Calculated properties

ordered Sr0.5Ca0.5I2 (P2/m), -1% (100) biaxial strain
functional: rVV10
strain energy: 0.809 meV/atom
average in-plane stress (tensile positive): -0.309 GPa